Simulation summary

A defect pair of sodium at the magnesium position and interstitial hydrogen in B1 magnesium oxide was studied in PBE0, where its (0/2−) thermodynamic transition level above the valence band edge equals 5.79 eV.
Within DFT-HSE06, nitrogen at the oxygen position in beta-dicalcium silicate [P2_1/c, monoclinic] (atomic position 4e: 0.33, 0.75, 0.31) is found to have a (2+/1+) thermodynamic transition level above the valence band edge of 0.90 eV, a (2+/1+) thermodynamic transition level below the conduction band edge of 5.74 eV, a (1+/0) thermodynamic transition level above the valence band edge of 1.41 eV, a (1+/0) thermodynamic transition level below the conduction band edge of 5.23 eV, a (0/1−) thermodynamic transition level above the valence band edge of 2.46 eV and a (0/1−) thermodynamic transition level below the conduction band edge of 4.18 eV.
C on O's site next to F on O's site in bixbyite In2O3 [Ia-3] was studied in DFT-r2SCAN, where its (3+/1+) thermodynamic transition level above the valence band edge equals 1.57 eV and its (1+/1−) thermodynamic transition level above the valence band edge equals 1.74 eV.
Within DFT-HSE06, boron at the germanium position in hexagonal Ca3Ge4 [P6_3/m, hexagonal] (Wyckoff 2d, x = 2/3, y = 1/3, z = 0.25) is found to have a (0/1−) thermodynamic transition level above the valence band edge of 0.02 eV and a (0/1−) thermodynamic transition level below the conduction band edge of 0.68 eV.
Within DFT-HSE06, an arsenic-on-zirconium antisite in rhombohedral SrZr4As6O24 [R-3, rhombohedral] (multiplicity 6, Wyckoff letter c, fractional position 0, 0, 0.36) is found to have a (1+/1−) thermodynamic transition level above the valence band edge of 3.14 eV and a (1+/1−) thermodynamic transition level below the conduction band edge of 3.27 eV.
Interstitial lithium in 1T-zirconium disulfide [P-3m1, trigonal] was studied in DFT-HSE06, where its (1+/0) thermodynamic transition level above the valence band edge equals 1.69 eV and its (1+/0) thermodynamic transition level below the conduction band edge equals 0.02 eV.
Within DFT-HSE06, Sb on Sn's site in Ta2RuPtSn2 [I-42d] (remark: further charges may be stable) is found to have a (1+/0) thermodynamic transition level above the valence band edge of 1.44 eV and a (1+/0) thermodynamic transition level below the conduction band edge of 0.00 eV.
Within DFT-r2SCAN, interstitial silver in a-O0.4545Hf0.1818Si0.1818N0.1818 (arithmetic mean over sites) (remark: the same calculation in HSE06 failed its lab check in oxides; a learned potential made the glass) is found to have a (2+/1+) thermodynamic transition level above the valence band edge of 0.05 eV, a (1+/0) thermodynamic transition level above the valence band edge of 2.66 eV, a (0/1−) thermodynamic transition level above the valence band edge of 2.65 eV and a (1+/1−) thermodynamic transition level above the valence band edge of 2.65 eV.
Manganese at the antimony position in cubic Ba4NaSb3O12 [Im-3m, cubic] was studied in DFT-HSE06, where its (1+/0) thermodynamic transition level above the valence band edge equals 0.48 eV, its (1+/0) thermodynamic transition level below the conduction band edge equals 3.10 eV, its (0/1−) thermodynamic transition level above the valence band edge equals 1.21 eV, its (0/1−) thermodynamic transition level below the conduction band edge equals 2.37 eV, its (1−/2−) thermodynamic transition level above the valence band edge equals 1.76 eV and its (1−/2−) thermodynamic transition level below the conduction band edge equals 1.82 eV.
A gallium-on-calcium antisite in orthorhombic CaGaO4B [Ccc2, orthorhombic] was studied in DFT-HSE06, where its (1+/1−) thermodynamic transition level above the valence band edge equals 4.12 eV and its (1+/1−) thermodynamic transition level below the conduction band edge equals 1.74 eV.
A molybdenum-on-selenium antisite in 2H-molybdenum diselenide was studied in r2SCAN+rVV10 with HSE06 band edges, where its (1+/0) thermodynamic transition level above the valence band edge equals 0.30 eV and its (1+/0) thermodynamic transition level below the conduction band edge equals 1.09 eV.
Within DFT-r2SCAN, Sr on Hf's site next to Ta on Hf's site in HfO2 [Pca21] (remark: some electrons of Sr_Hf–Ta_Hf(-5) may be the host's own; Sr_Hf–Ta_Hf(-5) may not be converged; some electrons of Sr_Hf–Ta_Hf(-6) may be the host's own; Sr_Hf–Ta_Hf(-6) may not be converged) is found to have a (5−/6−) thermodynamic transition level above the valence band edge of 5.10 eV.
Within DD-RSH-CAM, a tellurium vacancy in rhombohedral SbAsTeSe2 [R3m, rhombohedral] (remark: further charges may be stable) is found to have a (2+/1+) thermodynamic transition level above the valence band edge of 0.33 eV, a (2+/1+) thermodynamic transition level below the conduction band edge of 0.00 eV, a (1+/0) thermodynamic transition level above the valence band edge of 0.33 eV and a (1+/0) thermodynamic transition level below the conduction band edge of 0.00 eV.
Aluminum at the magnesium position in orthorhombic ordered Mg0.75Zn0.25O [Pmmm, orthorhombic] (position 1a, x/a = 0, y/b = 0, z/c = 0) was studied in DD-RSH-CAM, where its (1+/0) thermodynamic transition level above the valence band edge equals 6.77 eV and its (1+/0) thermodynamic transition level below the conduction band edge equals 0.03 eV.
Strontium at the silver position in monoclinic ordered AgTe0.5S1.5 [Cc, monoclinic] (position 4a, x/a = 0.0, y/b = 0.28, z/c = 0.46) was studied in DFT-HSE06, where its (1+/1−) thermodynamic transition level above the valence band edge equals 1.56 eV and its (1+/1−) thermodynamic transition level below the conduction band edge equals 0.71 eV.
Within r2SCAN with HSE06 band edges, a native oxygen interstitial in α-quartz-type gallium arsenate is found to have a (0/1−) thermodynamic transition level above the valence band edge of 3.42 eV, a (0/1−) thermodynamic transition level below the conduction band edge of 1.98 eV, a (1−/2−) thermodynamic transition level above the valence band edge of 3.74 eV and a (1−/2−) thermodynamic transition level below the conduction band edge of 1.66 eV.
Within r2SCAN with HSE06 band edges, Li on Be's site in CdBeSe2 [Pna21] (remark: further charges may be stable) is found to have a (0/1−) thermodynamic transition level above the valence band edge of 0.48 eV and a (0/1−) thermodynamic transition level below the conduction band edge of 2.33 eV.
A molybdenum vacancy in trigonal MoSeS (molybdenum sulfide selenide) [P-3m1, trigonal] was studied in r2SCAN+rVV10 with HSE06 band edges, where its (2−/3−) thermodynamic transition level above the valence band edge equals 1.19 eV and its (2−/3−) thermodynamic transition level below the conduction band edge equals 0.07 eV.
Within DFT-HSE06, a sulfur-on-zinc antisite in 4H-zinc sulphide (2b site (1/3, 2/3, 0.25)) is found to have a (1−/2−) thermodynamic transition level above the valence band edge of 2.31 eV and a (1−/2−) thermodynamic transition level below the conduction band edge of 1.09 eV.
Within DD-RSH-CAM, nitrogen at the sulfur position in monoclinic PdGeSeS2 [C2/m, monoclinic] (site multiplicity 4, Wyckoff letter i, coordinates 0.13, 0, 0.96) is found to have a (0/1−) thermodynamic transition level above the valence band edge of 1.16 eV and a (0/1−) thermodynamic transition level below the conduction band edge of 1.32 eV.
A titanium-on-thulium antisite in pyrochlore thulium titanate was studied in DFT-HSE06 (remark: 4f levels left out), where its (1+/0) thermodynamic transition level above the valence band edge equals 3.36 eV and its (1+/0) thermodynamic transition level below the conduction band edge equals 1.05 eV.
Within DFT-HSE06, scandium at the magnesium position in B3 magnesium telluride is found to have a (1+/0) thermodynamic transition level above the valence band edge of 2.34 eV and a (1+/0) thermodynamic transition level below the conduction band edge of 0.99 eV.
Within r2SCAN with HSE06 band edges, K on Ba's site in Ba(BF4)2 [C2/m] (remark: further charges may be stable) is found to have a (0/1−) thermodynamic transition level above the valence band edge of 2.85 eV and a (0/1−) thermodynamic transition level below the conduction band edge of 7.78 eV.
Within r2SCAN+rVV10 with HSE06 band edges, Sb on Se's site in CuP2Se [Pbca] (remark: further charges may be stable) is found to have a (0/1−) thermodynamic transition level above the valence band edge of 0.06 eV and a (0/1−) thermodynamic transition level below the conduction band edge of 1.40 eV.
Interstitial hydrogen in monoclinic Al2La4O9 [P2_1/c, monoclinic] was studied in DFT-HSE06, where its (1+/1−) thermodynamic transition level above the valence band edge equals 3.82 eV and its (1+/1−) thermodynamic transition level below the conduction band edge equals 1.90 eV.
Within r2SCAN+rVV10 with HSE06 band edges, fluorine at the selenium position in trigonal ordered MoSe1.5S0.5 [P3m1, trigonal] (position 1a, x/a = 0, y/b = 0, z/c = 0.62) is found to have a (1+/0) thermodynamic transition level above the valence band edge of 0.76 eV and a (1+/0) thermodynamic transition level below the conduction band edge of 0.46 eV.
Within DFT-HSE06, a defect pair of lanthanum at the zirconium position and titanium at the zirconium position in monoclinic zirconium dioxide [P2_1/c, monoclinic] (remark: the host may rearrange around La_Zr–Ti_Zr(+1); the host may rearrange around La_Zr–Ti_Zr(+2)) is found to have a (2+/1+) thermodynamic transition level above the valence band edge of 0.26 eV and a (2+/1+) thermodynamic transition level below the conduction band edge of 4.94 eV.
Within DFT-HSE06, samarium at the silver position in tetragonal In2AgPSe2 [I-4m2, tetragonal] (remark: further charges may be stable; 4f levels left out) is found to have a (2+/1+) thermodynamic transition level above the valence band edge of 0.82 eV, a (2+/1+) thermodynamic transition level below the conduction band edge of 0.04 eV, a (1+/0) thermodynamic transition level above the valence band edge of 0.85 eV and a (1+/0) thermodynamic transition level below the conduction band edge of 0.01 eV.
Within r2SCAN+rVV10 with HSE06 band edges, lithium at the magnesium position in rhombohedral Al2MgSe4 [R-3m, rhombohedral] (remark: further charges may be stable) is found to have a (0/1−) thermodynamic transition level above the valence band edge of 0.64 eV and a (0/1−) thermodynamic transition level below the conduction band edge of 1.44 eV.
Cl on O's site next to Cl on O's site in Cu2O [Pn-3m] was studied in DFT-HSE06, where its (2+/1+) thermodynamic transition level above the valence band edge equals 0.49 eV, its (2+/1+) thermodynamic transition level below the conduction band edge equals 1.54 eV, its (1+/0) thermodynamic transition level above the valence band edge equals 0.64 eV, its (1+/0) thermodynamic transition level below the conduction band edge equals 1.39 eV, its (0/1−) thermodynamic transition level above the valence band edge equals 1.27 eV and its (0/1−) thermodynamic transition level below the conduction band edge equals 0.77 eV.
Interstitial hydrogen in lisiguangite (PtCuBiS3) was studied in r2SCAN with HSE06 band edges, where its (1+/1−) thermodynamic transition level above the valence band edge equals 1.07 eV and its (1+/1−) thermodynamic transition level below the conduction band edge equals 0.21 eV.
Zirconium at the indium position in CrVO4-type indium phosphate was studied in r2SCAN with HSE06 band edges (remark: further charges may be stable), where its (1+/0) thermodynamic transition level above the valence band edge equals 3.58 eV and its (1+/0) thermodynamic transition level below the conduction band edge equals 0.88 eV.